DFT results

crystal, space group, theory, result
C3S8, P-1, r²SCAN+rVV10, unit cell volume (Z = 2) 447.5 Å³
ScZn2, Fd-3m, r2SCAN, unit cell volume 397.3 Å³; number of atoms in the cell 24
ReMn5Os4 intermetallic, Cmmm, r2SCAN, unit cell volume 269.8 Å³; number of atoms in the cell 20
Ca5Zn4Ga intermetallic, P4/mmm, PBEsol, unit cell volume (10 atoms) 235.7 Å³
LaYCu2Ni2 intermetallic, P-3m1, PET-OMat-S (machine-learned potential), unit cell volume (Z = 1) 113.1 Å³
indium bismuth gallium oxide (InBi2GaO6), R3, PBE, "unit cell volume (hexagonal axes, 30 atoms) 415.4 Å³; volume per atom 13.85 Å³"
LiLu2Ru intermetallic, Fm-3m, r2SCAN, unit cell volume 309.0 Å³; number of formula units Z 4; volume per atom 19.31 Å³
rubidium yttrium cesium sulfide (RbY2CsS4), P-6m2, r2SCAN, unit cell volume 225.8 Å³; number of formula units Z 1
MnCo3 intermetallic, Pm-3m, MACE-MPA-0 (machine-learned potential), unit cell volume (Z = 1) 44.94 Å³
Ge2Bi2S5, Cm, PBEsol, unit cell volume (Z = 2) 431.8 Å³
GeSi13, Cm, PET-OMat-S (machine-learned potential), unit cell volume (28 atoms) 577.2 Å³
MAX-phase Ta2GaC, -, BLYP, unit cell volume 119.9 Å³; number of atoms in the cell 8